Simulation summary

formula & space group & functional & result \\
\hline
Tb$_{2}$Fe$_{3}$Si$_{5}$ & #128 & DFT (r2SCAN) & distance to the convex hull 6 meV per atom; DOS at the Fermi level 0.27 per eV per atom; unrenormalised electronic heat capacity coefficient 6.3 mJ/(mol K²); D$_{calc}$ 7.09 g/cc; total magnetic moment without the 4f contribution 0.00 μB per formula unit \\
Hf$_{3}$Mn$_{2}$Ir & #123 & DFT (r2SCAN) & distance to the convex hull 129 meV per atom; cohesive energy E$_{c}$ 5.82 eV per atom; DOS at the Fermi level 0.60 per eV per atom; unrenormalised electronic heat capacity coefficient 8.46 mJ/(mol K²); D$_{calc}$ 14.34 g/cc; ΔE$_{f}$ with SOC -0.383 eV per atom \\